## orthorhombic Sr₂SnS₄ (010) covered by tetragonal Gd₂BiO₂ (101)
r2SCAN+rVV10 results
shortest film–substrate distance: 2.26 Å
dipole-induced potential shift at the interface: -0.46 eV

## orthorhombic SrHfO₃ (010) covered by cubic Al (100)
r2SCAN+rVV10 results
shortest film–substrate distance: 1.87 Å
dipole-induced potential shift at the interface: 1.87 eV

## cubic Ta (110) covered by orthorhombic YGe₃ (010)
r2SCAN+rVV10 results
shortest film–substrate distance: 2.65 Å

## orthorhombic K₂SO₄ (001) covered by cubic Cu₃TaS₄ (110)
r2SCAN+rVV10 results
shortest film–substrate distance: 1.94 Å